C30H44N2O4 in #2 was studied in r²SCAN+rVV10 shifted to the HSE06 gap, where its computed optical absorption onset relative to E_g equals 0.08 eV, its absorption threshold for vertical transitions at α = 10 μm⁻¹ equals 2.95 eV, its direct absorption coefficient at 589 nm equals 0.00 per μm and its ideal solar cell efficiency η (thickness L = 0.5 μm, direct absorption) equals 4.0 %.
Fr5CuO2Te in P4/mmm was studied in HISS, where its wavenumber of the lowest-lying optical phonon at the Brillouin zone centre (negative if imaginary) equals 26.24 cm^-1.
the titanium selenide Ti45Se16 in #12 was studied in DFT (r2SCAN), where its elastic tensor component C44 equals 87.2 GPa, its elastic tensor component C55 equals 61.0 GPa, its elastic tensor component C66 equals 88.4 GPa, its elastic tensor component C15 equals 6.2 GPa, its elastic tensor component C25 equals 2.9 GPa and its elastic tensor component C35 equals -2.4 GPa.
B2H10In2N2O18P4 in #2 was studied in hybrid DFT (HSE06), where its computed energy band gap equals 6.32 eV.
Within hybrid DFT (HSE06), the (010) facet of SrB2O4 (strontium metaborate) in #60 (terminated by 2 O over 2 B, from the bulk band edges) is found to have a surface electron affinity of 0.87 eV.
Within r²SCAN+U, HgNiF2 in Fdd2 is found to have a Curie–Weiss temperature of -46 K.
Within hybrid DFT (HSE06), the potassium barium neptunium oxide K4BaNp3O12 in #229 is found to have a computed energy band gap of 3.55 eV.
CsLaTe2 in R-3m was studied in r²SCAN+rVV10, where its elastic tensor component C11 equals 48.8 GPa, its elastic tensor component C12 equals 14.8 GPa, its elastic tensor component C13 equals 19.5 GPa, its elastic tensor component C33 equals 47.0 GPa, its elastic tensor component C44 equals 18.9 GPa and its elastic tensor component C14 equals 8.6 GPa.
intermetallic ZnGa5Sn in #123 was studied in DFT (r2SCAN), where its electron occupation of the 3d subshell per zinc atom equals 9.9, its Zn 3d-band center vs. E_F (occupied states) equals -7.83 eV, its electron occupation of the 4s subshell per gallium atom equals 1.3, its Ga 4s-band center vs. E_F (occupied states) equals -5.64 eV, its electron occupation of the 4p subshell per gallium atom equals 2.0 and its Ga 4p-band center vs. E_F (occupied states) equals -4.30 eV.
beta-manganese dioxide was studied in r²SCAN+U, where its V_zz at the Mn nucleus equals 1.13 ×10²¹ V/m², its asymmetry parameter of the electric field gradient at Mn equals 0.67, its magnitude of C_Q(Mn) equals 9.01 MHz, its max. NQR freq. (Mn) equals 2.52 MHz, its V_zz at the O nucleus equals -11.4 ×10²¹ V/m² and its asymmetry parameter of the electric field gradient at O equals 0.30.
the lanthanum nickel aluminum silicide La2Ni4AlSi3 in #115 was studied in r²SCAN, quasi-harmonic to first order, where its r²SCAN orientation-averaged coefficient of linear thermal expansion at 300 K equals 10.86 ×10⁻⁶ K⁻¹, its mean linear CTE (300–1000 K, r2SCAN) equals 11.6 ×10⁻⁶ K⁻¹, its average Grüneisen parameter at 300 K (r2SCAN) equals 1.68 and its (∂P/∂T)_V at 300 K (r2SCAN) equals 3.98 MPa/K.
the thallium aluminum nitride TlAl31N32 in #215 was studied in DFT (r2SCAN), where its cell volume per atom equals 10.6 Å³/atom.
Within DFT (r2SCAN), Sm3Rh3Al in Cmcm is found to have a bulk modulus K of 102 GPa.
Within DFT (r2SCAN), the GeLiO5Ta (11-2) surface in #15 (terminated by O over O and Li) is found to have an outward relaxation of surface O atoms relative to the slab center of -0.87 Å.
the magnesium copper titanium nitride Mg3CuTi4N8 in #1 was studied in PET-MAD-S 1.6 (machine-learned potential), where its polycrystalline shear modulus in the Voigt-Reuss-Hill approximation equals 81.72 GPa, its polycrystalline Young's modulus (Hill) equals 210.3 GPa, its Poisson's ratio ν_H in the Hill approximation equals 0.287, its longitudinal acoustic velocity (polycrystalline average) equals 8.224 km/s, its transverse sound velocity v_t of the polycrystalline aggregate equals 4.495 km/s and its θ_D^el equals 665.3 K.
ordered MoS1.25Se0.75 in #6 was studied in rVV10, where its wavenumber of the lowest-lying optical phonon at the Brillouin zone centre (negative if imaginary) equals 28.09 cm^-1.
C24H22CuN4O4 in #2 was studied in r²SCAN+rVV10 shifted to the HSE06 gap, where its n (λ = 589 nm, E at 17° to b) equals 1.51, its index of refraction at 589 nm along a principal axis tilted 36° from a equals 1.88 and its refractive index n for 589 nm light polarised at 37° to the c axis equals 2.01.
Within r²SCAN+rVV10, Si0.69Ge0.31O2 glass (remark: a learned potential made the glass) is found to have an ion-clamped dielectric constant of 2.29 and a static relative permittivity of 4.32.
Within a dielectric-dependent hybrid with spin–orbit coupling, a KTa0.75Sb0.25O3/NaNbO3 heterostructure, (001) orientation, at the in-plane lattice constant of KTa0.75Sb0.25O3 is found to have a band offset VBM(KTa0.75Sb0.25O3) − VBM(NaNbO3) of -0.404 eV, a computed band gap of KTa0.75Sb0.25O3 of 4.124 eV and a computed band gap of NaNbO3 of 3.160 eV.
Cu3Sn(100)/ScRh3(111) was studied in r²SCAN+rVV10, where its interfacial work of separation equals 3.56 J m-2, its shortest nearest-neighbour distance across the interface equals 2.62 Å and its contact potential difference V_CPD equals 0.43 eV.
Within DFT (r2SCAN), the scandium zirconium nitride Sc2ZrN2 in #71 is found to have a bulk modulus K of 163 GPa.
the rubidium silver hafnium fluoride RbAg2HfF8 in #12 was studied in DFT (r2SCAN), where its average electron effective mass equals 15.00 m_e.
S (sulfur) in #20 was studied in r²SCAN with spin–orbit coupling, where its r2SCAN gap with SOC equals 1.84 eV. When S (Fddd) is measured, the band gap is 2.65 eV (direct).
Within DFT (r2SCAN), a neutral Ge vacancy in Ag4CdGe2S7 in Cc (site 4a at 0.14 0.18 0.71, Ge-rich) is found to have a change in total magnetic moment of 0.0 μ_B.
Ba5Pt5Zn2 in C2/m was studied in DFT (r2SCAN), where its electron occupation of the 5p subshell per barium atom equals 6.0, its Ba 5p-band center vs. E_F (occupied states) equals -13.71 eV, its electron occupation of the 5d subshell per platinum atom equals 9.5, its Pt 5d-band center vs. E_F (occupied states) equals -2.65 eV, its electron occupation of the 3d subshell per zinc atom equals 10 and its Zn 3d-band center vs. E_F (occupied states) equals -7.41 eV.
Within DFT (r2SCAN), the yttrium zirconium oxide Y4Zr3O12 in #2 is found to have an energy above the hull (EAH) of 7 meV/atom, a crystal binding energy relative to isolated atoms of 7.40 eV per atom and a mass density of 5.45 g cm⁻³.
the zinc platinum oxide ZnPtO3 in #148 (temp. 600 K) was studied in DFT (r2SCAN), where its third-order force as a percentage of the second-order force for classical thermal displacements equals 19, its four-phonon share of heat-carrying phonon scattering in per cent equals 21 and its tunnelling contribution as a percentage of thermal conductivity equals 7.
Within r²SCAN with spin–orbit coupling, C7H19CoN12 in #2 is found to have a spin splitting of the valence band of 0.00 meV, a spin-splitting parameter α of the valence band of 0.00 eV Å, a conduction-band spin splitting Δ_c of 0.00 meV and a spin-splitting strength α in the conduction band of 0.00 eV Å.
A substitutional Re impurity at the Ru site (Re_Ru) in lithium lanthanum ruthenium oxide LiLa2RuO6 in #12 (on 1 of 4 sublattice sites) was studied in r²SCAN+rVV10 (remark: not the ground state; doubtful), where its net μ_spin per cell equals 7 μ_B and its largest single-site spin moment (m_max) equals 1.886 μ_B.
Within DFT (r2SCAN), TlPbVO5 in C2/c is found to have a magnitude of C_Q(V) of 1.42 MHz and a max. NQR freq. (V) of 0.302 MHz.
intermetallic Y3Au2Ag3 in #189 was studied in DFT (r2SCAN), where its a equals 7.463 Å, its lattice parameter c equals 3.757 Å, its mass density equals 9.019 g cm⁻³ and its ⟨d_NN⟩ equals 2.943 Å.
Within DFT (r2SCAN), BaBiF6 in R-3m is found to have an average electron effective mass of 2.00 m_e.